First-principles data

With r2SCAN meta-GGA, we obtain for the Y-Ir-Zn compound Y2IrZn [P2_1/m] a mean Y Bader volume of 16.6 Å^3, a mean Ir Bader volume of 32.7 Å^3 and a mean Zn Bader volume of 23.1 Å^3. Calculations on the Y-Co-Ir compound Y8CoIr2 [C2/m] with r2SCAN meta-GGA yield a mean Y Bader volume of 23.4 Å^3, a mean Co Bader volume of 38.6 Å^3 and a mean Ir Bader volume of 42.8 Å^3. With r²SCAN+rVV10, we obtain for the mercury tin bromide HgSn2Br4 [Cc] a mean Hg Bader volume of 33.8 Å^3, a mean Sn Bader volume of 24.8 Å^3 and a mean Br Bader volume of 37.5 Å^3. With r²SCAN+U, we obtain for Ba4Fe2WMoO12 [C2] a mean Ba Bader volume of 21.3 Å^3, a mean Fe Bader volume of 9.3 Å^3, a mean W Bader volume of 8.4 Å^3, a mean Mo Bader volume of 8.3 Å^3 and a mean O Bader volume of 12.5 Å^3. With r2SCAN meta-GGA, we obtain for the Zr-Zn-Ga compound Zr6ZnGa [Pm-3] a mean Zr Bader volume of 19.5 Å^3, a mean Zn Bader volume of 23.4 Å^3 and a mean Ga Bader volume of 25.3 Å^3. With r2SCAN meta-GGA, we obtain for the terbium platinum silicide TbPt2Si2 [I4/mmm] a mean Tb Bader volume of 16.2 Å^3, a mean Pt Bader volume of 21.4 Å^3 and a mean Si Bader volume of 13.3 Å^3. Calculations on the lanthanum nickel germanide La2Ni9Ge [Cmmm] with r2SCAN meta-GGA yield a mean La Bader volume of 19.2 Å^3, a mean Ni Bader volume of 12.9 Å^3 and a mean Ge Bader volume of 15.9 Å^3. With r2SCAN meta-GGA, we obtain for the Hf-Ir compound Hf3Ir5 [Cmmm] a mean Hf Bader volume of 11.6 Å^3 and a mean Ir Bader volume of 19.2 Å^3.